DFT results

| Crystal | Space group | System | Method | Remark | Result |
|---|---|---|---|---|---|
| BaHf₂O₅ | C2/m, no. 12 | V_O, site 4i at 0.3 0 0.62 | hybrid DFT (HSE06) | further charges may be stable | (2+/+) CTL above the VBM 3.54 eV; (2+/+) CTL below the CBM 1.57 eV; (+/0) CTL above the VBM 4.35 eV; (+/0) CTL below the CBM 0.76 eV |
| Li₂ZnSn₂ | I4₁/amd, no. 141 | - | DFT (r2SCAN) | - | interband imaginary permittivity ε″ at 3 eV 31; interband imaginary permittivity ε″ at 5 eV 4.6 |
| CaGdO₂ | R-3m, no. 166 | - | DFT (r2SCAN) | - | Weiss temperature -139 K |
| Ca2ZnMoO6 | P21/c | - | DFT (r2SCAN) | - | hole eff. mass (3° from ab-plane normal) 1.7 m0; hole effective mass along the b axis 2.6 m0; effective mass of holes at 3° to the a-axis 2.9 m0 |
| tau-MnAl | P4/mmm | Sb substituting for Mn, 1 in 16 | r²SCAN+rVV10 | - | density of states within about 0.4 eV of the Fermi energy 0.510 states/eV per atom; spin polarisation near the Fermi level -29.81 %; M_tot per cell 41.06 μ_B; highest spin moment of any atom 3.189 μ_B |
| Ti₄MoGeSi₂ | Cmcm, no. 63 | - | hybrid DFT (HSE06) | doubtful: it includes the strain energy of another functional's geometry | energy difference ΔE with respect to the Imm2 ordered configuration -61.91 meV/atom |
| Lu2Au | Pnma | - | DFT (r2SCAN) | - | interband imaginary permittivity ε″ at 3 eV 8.6; interband imaginary permittivity ε″ at 5 eV 6.1 |
| Nb₂AuB₂ | Cmmm, no. 65 | - | DFT (r2SCAN) | - | interband imaginary permittivity ε″ at 3 eV 14; interband imaginary permittivity ε″ at 5 eV 11 |
| ordered SiTe₀.₅Se₀.₅ | Pm, no. 6 | - | r²SCAN+rVV10 | - | mean absorption cross section per unit volume of a small sphere in water at wavelengths from 400 to 700 nm 10.3 μm² per μm³ |
| Zr₂Pt₉Cu | P4/mmm, no. 123 | - | DFT (r2SCAN) | - | resistivity–mean free path product along the worst axis 16.8 ×10⁻¹⁶ Ω m² |
| C₈H₇Co₂O₆P | Cc, no. 9 | - | r²SCAN+rVV10 | - | pressure derivative of the band gap -44.2 meV/GPa; computed volume deformation potential of the band gap a_V 1.02 eV; computed volume deformation potential of the minimum direct band gap 0.63 eV; logarithmic derivative of the magnetic moment with respect to volume 0.01; bulk modulus 23.0 GPa |
| Pr₃Ni₆Ga₂ | Im-3m, no. 229 | - | DFT (r2SCAN) | 4f moments left out | maximum local magnetic moment 0.04 μ_B; saturation magnetization 0.03 T; absolute spin polarisation at the Fermi level 13 % |